formula  space group  system  method  substitution energy E_sub [eV]
Mg3MoN4  #31  substitutional gallium on the magnesium site (GaMg) (site 1 of 2), 1 in 12  r²SCAN  2.63